## intermetallic ZnAg3 (Pm-3m)
r2SCAN results
unit cell volume: 65.96 Å³
number of atoms in the cell: 4

## Zn2Cd3MgTe3Se3 (Cm)
PBEsol results
unit-cell volume (24 atoms): 691.6 Å³

## PdAu6Ga (I4/mmm)
r2SCAN results
unit-cell volume: 270.7 Å³
number of formula units Z: 2

## intermetallic NpCu4Al8 (I4/mmm)
r2SCAN results
cell volume V (26 atoms): 390.8 Å³